DFT results

r2SCAN+rVV10 predicts that a small electron polaron in AgGaMg<sub>2</sub>Te<sub>4</sub> [I-42m, #121] (remark: no self-trapped carrier was found) has a trapping energy of 0.00 eV.
r2SCAN gives Fe3Co7 [C2/m] a Co–Co nearest-neighbor distance of 2.43 angstrom and a Fe–Co nearest-neighbor distance of 2.43 angstrom.
r2SCAN+rVV10 gives Ta2VSe2S4 [Cm] an interlayer slip barrier per unit area of 1.81 meV/Å^2 and an interlayer slip barrier (harder-to-shear interface if there are two) of 1.81 meV/Å^2.
r2SCAN gives GaIn<sub>3</sub>La<sub>4</sub> [Pmm2, #25] an ω<sub>p</sub> of 1.92 eV, a v<sub>F</sub>,rms of 2.97 ×10⁵ m/s, a λ × ρ<sub>0</sub> of 44.1 ×10⁻¹⁶ Ω m², a minimum plasma frequency of 1.65 eV, a maximum Drude plasma frequency of 2.19 eV and a ρλ along the most favorable axis of 35.4 ×10⁻¹⁶ Ω m².
r2SCAN predicts that Ca<sub>2</sub>GaGe [P2<sub>1</sub>/m, #11] has a bulk modulus B<sub>0</sub> of 47 GPa.
r2SCAN predicts that Co2P-type FeMnP has a bulk modulus B<sub>0</sub> of 188 GPa.
r2SCAN predicts that CoNi2InB [P4/mmm] has a ⟨V<sub>Bader</sub>⟩(Co) of 11.6 Å^3, a ⟨V<sub>Bader</sub>⟩(Ni) of 11.7 Å^3, a ⟨V<sub>Bader</sub>⟩(In) of 15.7 Å^3 and a ⟨V<sub>Bader</sub>⟩(B) of 7.5 Å^3.
PBEsol gives pyrite-type GeN<sub>2</sub> (+1% biaxial strain in the (001) plane) a lowest optical phonon frequency at Γ (imaginary shown as negative) of 211.7 cm^-1, a ⟨ε<sub>∞</sub>⟩ of 7.623 and a direction-averaged n(0) of 2.761.